Simulation summary

* amorphous Co81B19 (at.%): r2SCAN (remark: a learned potential made the glass) vibrational entropy at 300 K 3.04 k_B per atom, zero-point energy 47.7 meV/atom
* Pd6BiSe2 in I4mm: r2SCAN energy above hull 61 meV/atom, cohesive energy 3.78 eV/atom, states at Fermi level 0.64 per eV per atom, unenhanced Sommerfeld coefficient 13.59 mJ/(mol K²), density 10.02 g/cm³, formation energy with spin-orbit coupling -0.204 eV/atom
* BaCeN2 in P63/mmc: r2SCAN vibrational entropy (50 K) 12.4 J/(mol K), vibrational entropy (100 K) 40.4 J/(mol K), vibrational entropy (200 K) 88.8 J/(mol K), vibrational entropy (298 K) 123.2 J/(mol K), vibrational entropy (600 K) 189.2 J/(mol K), vibrational entropy (1000 K) 239.2 J/(mol K)
* Fe3Rh4Al in Pmmm: r2SCAN energy above hull 14 meV/atom, cohesive energy 5.38 eV/atom, states at Fermi level 0.61 per eV per atom, unenhanced Sommerfeld coefficient 11.52 mJ/(mol K²), density 9.43 g/cm³
* CuAl with 4/10 substitution of Cu atoms by Ni: r2SCAN volume change on forming from the elements -2.22 %, heat of formation -0.407 eV/atom, energy above competing phases 0.030 eV/atom
* FeAgO4 in I41/a, no. 88: PBEsol+DMFT electronic heat capacity coefficient γ 11.604 mJ/(mol K²)
* SrY3Ru in P63/mmc, no. 194: r2SCAN energy above hull 42 meV/atom, cohesive energy 4.28 eV/atom, states at Fermi level 0.63 per eV per atom, unenhanced Sommerfeld coefficient 7.40 mJ/(mol K²), density 4.61 g/cm³
* PrCoAl4 in Pmma, no. 51: r2SCAN energy above hull 3 meV/atom, states at Fermi level 0.24 per eV per atom, unenhanced Sommerfeld coefficient 3.36 mJ/(mol K²), density 4.80 g/cm³